Simulation summary

[BLYP] K6Yb3P5S20 (C2/c, no. 15): unit cell volume (272 atoms) = 8680 Å³, volume per atom = 31.91 Å³